* Mn3NiAc4O12 (space group R-3, No. 148): r2SCAN+U ΔE_f -2.93 eV/atom
* PuAgYS4 (space group Imma, No. 74): r2SCAN+rVV10 ΔE_f -1.63 eV/atom
* Al3Co3Nb2TaLi3 (space group Imm2, No. 44): r2SCAN meta-GGA ΔE_f -0.32 eV/atom
* GaCoMn2 (space group Imm2, No. 44): r2SCAN meta-GGA ΔE_f -0.24 eV/atom
* Ga2TeS (space group P63mc, No. 186): DFT-LDA (remark: doubtful: it includes the strain energy of another functional's geometry) ΔE_f -0.44 eV/atom
* ZrTaNb2Ge2 (space group P4mm): HSE06 hybrid DFT ΔE_f -0.61 eV/atom
* MgBr2 (space group P-3m1): rev-vdW-DF2 ΔE_f -1.54 eV/atom; vs observed: formation enthalpy -524 kJ/mol (298 K)
* LaSiBi2 (space group P4/mmm, No. 123): RPA@r2SCAN ΔE_f -0.28 eV/atom
* InFe2Mn (space group Fm-3m, No. 225): PET-OMat-S (machine-learned potential) (remark: not the ground state) ΔE_f 0.25 eV/atom
* Ni2LuB2 (space group C2/c, No. 15): r2SCAN meta-GGA ΔE_f -0.59 eV/atom
* SnLaCa (space group I4/mmm, No. 139): r2SCAN meta-GGA ΔE_f -0.77 eV/atom
* Fe3Ba5F19 (space group I4/m, No. 87): r2SCAN+U ΔE_f -3.54 eV/atom
* NiY2S (space group Cmcm, No. 63): r2SCAN meta-GGA ΔE_f -1.32 eV/atom
* CeB2O4Cl (space group P-1, No. 2): r2SCAN+U ΔE_f -3.01 eV/atom
* Fe4Mn4Ti3Zr (space group P-4m2, No. 115): r2SCAN meta-GGA ΔE_f -0.14 eV/atom
* Nb4Ge2C (space group Pbam, No. 55): r2SCAN meta-GGA ΔE_f -0.52 eV/atom
* SrH2S2 (space group P-3m1, No. 164): RPA@r2SCAN ΔE_f -1.12 eV/atom
* RhCeSi2 (space group Cmcm, No. 63): r2SCAN meta-GGA ΔE_f -0.97 eV/atom
* Au2IrSc3 (space group P4/mmm, No. 123): r2SCAN meta-GGA ΔE_f -0.93 eV/atom
* Ta3Ba4LiO12 (space group P63mc, No. 186): RPBE ΔE_f -2.79 eV/atom
* Ti2Si5 (space group I4/mmm): r2SCAN meta-GGA ΔE_f -0.12 eV/atom
* SnHfO4 (space group Pmn21, No. 31): RPA@r2SCAN (remark: doubtful: it includes the strain energy of another functional's geometry) ΔE_f -2.64 eV/atom
* Mg3Rh2Cu2CdSb4 (space group P-4m2): r2SCAN+rVV10 ΔE_f -0.38 eV/atom
* Ti9Zr27BN35 (space group Cm, No. 8), no spin: r2SCAN meta-GGA ΔE_f -1.87 eV/atom
* Ga2S2BrI (space group Pmm2, No. 25): rVV10 ΔE_f -0.71 eV/atom
* Ga8Cu3Y3 (space group Immm, No. 71): r2SCAN meta-GGA ΔE_f -0.53 eV/atom
* Bi2Sr3O8 (space group R-3m, No. 166): DFT (PBEsol) ΔE_f -1.80 eV/atom
* Ge2PtS6 (space group C2/m, No. 12): OFR2 (remark: doubtful: it includes the strain energy of another functional's geometry) ΔE_f -0.39 eV/atom
* LuSi (space group Cmcm, No. 63): rev-vdW-DF2 ΔE_f -0.80 eV/atom
* IrZrSi (space group Pnma, No. 62): DFT (PBEsol) ΔE_f -1.18 eV/atom
* CrNa4O5 (space group I4, No. 79): r2SCAN meta-GGA ΔE_f -1.82 eV/atom
* La3ScTe6 (space group Pnnm): r2SCAN+rVV10 ΔE_f -1.79 eV/atom